At the r2SCAN+D3(BJ) level, Se1 Te2 [R3m] shows a unit-cell volume (hexagonal axes) of 277.4 Å³ and a number of formula units Z of 3.
According to DFT-PBEsol, As1 In4 N2 P1 [Cm] has a unit-cell volume (Z = 2) of 329.7 Å³.
At the OFR2 level, ErSi2 [P6/mmm] shows a unit-cell volume of 54.93 Å³ and a number of formula units Z of 1.
According to DFT (r2SCAN), Cu1 In5 Pu1 [P4/mmm] has a unit-cell volume of 162.9 Å³ and a number of formula units Z of 1.